Computed values

Crystal, Symmetry, Functional, Isochoric molar heat capacity at 50 K [J/(mol K)], Isochoric molar heat capacity at 100 K [J/(mol K)], Isochoric molar heat capacity at 200 K [J/(mol K)], Isochoric molar heat capacity at 298 K [J/(mol K)], Isochoric molar heat capacity at 600 K [J/(mol K)], Isochoric molar heat capacity at 1000 K [J/(mol K)]
Ag5Cr2F12, "C2/m, monoclinic", r2SCAN+U, 133, 247, 365, 414, 456, 467
Na2Cu(NO3)4, "P2_1/c, monoclinic", DFT-r2SCAN, 95, 182, 256, 302, 393, 437
Rb3Nb(O2)4, I-42m, DFT-r2SCAN, 82, 140, 205, 239, 278, 292
AgPd2(PO4)2, "Fddd, orthorhombic", DFT-r2SCAN, 42, 99, 176, 222, 286, 309
Ba3SeF3, "R-3, rhombohedral", r2SCAN+rVV10, 65.8, 124.6, 158.9, 167.3, 172.9, 173.6
NaZnAs, P4/nmm, DFT-r2SCAN, 25.8, 53.4, 68.4, 71.7, 74.1, 74.7
Mg2FeIrO6, "R3, rhombohedral", r2SCAN+U, 16, 60, 143, 188, 231, 242
AgScZrS4, "Imma, orthorhombic", DFT-r2SCAN, 42.0, 93.8, 143.5, 158.9, 170.8, 172.9
Y2CF2, "P-3m1, trigonal", DFT-r2SCAN, 15.0, 50.0, 90.5, 106.5, 119.5, 123.0
ZnIrTaO6, "P4_2nm, tetragonal", DFT-r2SCAN, 27.0, 70.2, 135.0, 170.1, 207.0, 217.8
Pb2CdO2Br2, "C2/m, monoclinic", r2SCAN+rVV10, 77.0, 115.5, 148.4, 160.3, 170.8, 172.9
C12H8CdN10S2, "Aea2, orthorhombic", r2SCAN+rVV10, 109, 182, 274, 360, 558, 676
Li6Pb2O7, "P-1, triclinic", DFT-r2SCAN, 40, 110, 230, 291, 350, 364
Si5H8Cl4, "I-4, tetragonal", r2SCAN+rVV10, 78, 133, 201, 252, 328, 372
Sm2ThS5, "Pnma, orthorhombic", DFT-r2SCAN, 55.2, 118.4, 170.4, 184.8, 196.0, 198.4
BPS4, I222, r2SCAN+rVV10, 27.6, 55.2, 93.0, 114.6, 138.6, 145.2